At the HSE06 level, nitrogen incorporated on the oxygen site in O₆₃.₆₄Zr₁₈.₁₈Al₁₈.₁₈ glass (mean over sites) (remark: this method missed its lab check; a learned potential made the glass) shows an ε_vert(0→-1) − E_VBM of 3.56 eV, a vertical defect level below Ec, charge state 0 to -1 of 1.71 eV, an ε_vert(-1→0) − E_VBM of 0.41 eV and a vertical defect level below Ec, charge state -1 to 0 of 4.86 eV.
According to HSE06, O vacancy in amorphous Al2O3 (mean over sites) (remark: this method missed its lab check; a learned potential made the glass; often inside a band) has an ε_vert(-1→-2) − E_VBM of 6.65 eV and a vertical defect level below Ec, charge state -1 to -2 of -1.21 eV.
According to HSE06, Be on Zr's site in amorphous ZrO2 (mean over sites) (remark: this method missed its lab check; a learned potential made the glass; only 2 of 6 sites gave a value) has an ε_vert(-1→-2) − E_VBM of 2.69 eV and a vertical defect level below Ec, charge state -1 to -2 of 2.44 eV.
At the HSE06 level, hydrogen incorporated on the oxygen site in O₆₂.₅Al₂₅Si₁₂.₅ glass (mean over sites) (remark: this method missed its lab check; a learned potential made the glass; HSE06 spreads holes too much in silica) shows an ε_vert(0→+1) − E_VBM of 2.23 eV and a vertical defect level below Ec, charge state 0 to +1 of 3.50 eV.
According to HSE06, a fluorine interstitial defect in O₆₀La₄₀ glass (mean over sites) (remark: this method missed its lab check; a learned potential made the glass) has an ε_vert(0→-1) − E_VBM of 2.29 eV and a vertical defect level below Ec, charge state 0 to -1 of 2.44 eV.
At the HSE06 level, sulfur incorporated on the titanium site in O₆₆.₆₇Ti₃₃.₃₃ glass (mean over sites) (remark: this method missed its lab check; a learned potential made the glass) shows an ε_vert(0→+1) − E_VBM of 0.26 eV and a vertical defect level below Ec, charge state 0 to +1 of 3.98 eV.
According to HSE06, a hydrogen interstitial defect in O₆₆.₆₇Zr₁₆.₆₇Si₁₆.₆₇ glass (mean over sites) (remark: this method missed its lab check; a learned potential made the glass) has an ε_vert(-1→0) − E_VBM of 0.51 eV and a vertical defect level below Ec, charge state -1 to 0 of 5.04 eV.
According to HSE06, interstitial Pt in amorphous HfO2 (mean over sites) (remark: this method missed its lab check; a learned potential made the glass; only 1 of 6 sites gave a value) has an ε_vert(0→-1) − E_VBM of 5.60 eV and a vertical defect level below Ec, charge state 0 to -1 of -0.17 eV.
At the HSE06 level, Os on In's site in amorphous InGaZnO4 (mean over sites) (remark: this method missed its lab check; a learned potential made the glass; often inside a band) shows an ε_vert(+2→+3) − E_VBM of -0.07 eV, a vertical defect level below Ec, charge state +2 to +3 of 2.76 eV, an ε_vert(+2→+1) − E_VBM of 2.83 eV, a vertical defect level below Ec, charge state +2 to +1 of -0.18 eV, an ε_vert(-1→0) − E_VBM of 2.96 eV and a vertical defect level below Ec, charge state -1 to 0 of -0.24 eV.
According to HSE06, carbon incorporated on the yttrium site in O₆₀Y₄₀ glass (mean over sites) (remark: this method missed its lab check; a learned potential made the glass) has an ε_vert(0→+1) − E_VBM of 1.10 eV, a vertical defect level below Ec, charge state 0 to +1 of 4.05 eV, an ε_vert(-1→0) − E_VBM of 0.40 eV and a vertical defect level below Ec, charge state -1 to 0 of 4.76 eV.
At the HSE06 level, interstitial C in amorphous Si2N2O (mean over sites) (remark: this method missed its lab check in oxides; a learned potential made the glass) shows an ε_vert(0→-1) − E_VBM of 4.18 eV, a vertical defect level below Ec, charge state 0 to -1 of 0.50 eV, an ε_vert(-1→0) − E_VBM of 1.49 eV, a vertical defect level below Ec, charge state -1 to 0 of 3.19 eV, an ε_vert(-2→-1) − E_VBM of 1.99 eV and a vertical defect level below Ec, charge state -2 to -1 of 2.67 eV.
At the HSE06 level, vanadium incorporated on the silicon site in N₅₇.₁₄Si₄₂.₈₆ glass (mean over sites) (remark: this method missed its lab check in oxides; a learned potential made the glass; only 3 of 6 sites gave a value) shows an ε_vert(0→+1) − E_VBM of 0.36 eV and a vertical defect level below Ec, charge state 0 to +1 of 3.99 eV.
According to HSE06, silicon incorporated on the niobium site in O₇₁.₄₃Nb₂₈.₅₇ glass (mean over sites) (remark: this method missed its lab check; a learned potential made the glass; only 1 of 6 sites gave a value) has an ε_vert(-1→0) − E_VBM of 0.01 eV and a vertical defect level below Ec, charge state -1 to 0 of 4.22 eV.
According to HSE06, osmium incorporated on the hafnium site in O₄₅.₄₅Hf₁₈.₁₈Si₁₈.₁₈N₁₈.₁₈ glass (mean over sites) (remark: this method missed its lab check in oxides; a learned potential made the glass) has an ε_vert(0→-1) − E_VBM of 3.85 eV, a vertical defect level below Ec, charge state 0 to -1 of 0.54 eV, an ε_vert(-1→0) − E_VBM of 1.15 eV, a vertical defect level below Ec, charge state -1 to 0 of 3.23 eV, an ε_vert(-1→-2) − E_VBM of 4.11 eV and a vertical defect level below Ec, charge state -1 to -2 of 0.28 eV.
At the HSE06 level, Ce on Hf's site in amorphous La2Hf2O7 (mean over sites) (remark: this method missed its lab check; a learned potential made the glass; only 2 of 6 sites gave a value) shows an ε_vert(0→+1) − E_VBM of -0.15 eV and a vertical defect level below Ec, charge state 0 to +1 of 5.47 eV.